Calculated properties

[B3LYP] ordered InAs0.5P0.5 (P-4m2, No. 115): calculated VBM–CBM gap = 0.7 eV
[LAK] HgCl2 (Pnma), on the r2SCAN+rVV10 structure: calculated VBM–CBM gap = 3.4 eV [measured: band gap 4.4 eV]
[hybrid DFT (HSE06)] Mg30NiCrO32 (P4/mmm, No. 123): calculated VBM–CBM gap = 2.4 eV
[DFT (r2SCAN)] ordered Hf0.5Zr0.5Se1.5Te0.5 (P3m1, No. 156): calculated VBM–CBM gap = 0.0 eV
[hybrid DFT (HSE06)] Ba5Y2Al2ZrO13 (P63/mmc, No. 194): calculated VBM–CBM gap = 3.9 eV
[hybrid DFT (HSE06)] Sr2PbTiO6 (P21/c): calculated VBM–CBM gap = 3.2 eV
[HISS] Hf2IrPtCu2Al2 (P-4m2, No. 115): calculated VBM–CBM gap = 0.0 eV
[DFT (PBEsol)] CaAl2Ga4 (I4/mmm), on the lattice of CaMg2Ga4: calculated VBM–CBM gap = 0.0 eV
[DFT (r2SCAN)] TaNb3V8 (P3m1): calculated VBM–CBM gap = 0.0 eV
[hybrid DFT (HSE06)] Mg2V3O8 (C2/m, No. 12): calculated VBM–CBM gap = 2.3 eV
[DFT (r2SCAN)] five-layer Aurivillius Ca2Bi4Ti5O18: calculated VBM–CBM gap = 2.9 eV
[DFT (r2SCAN)] Zr3PdAu2Al3 (P-62m, No. 189): calculated VBM–CBM gap = 0.0 eV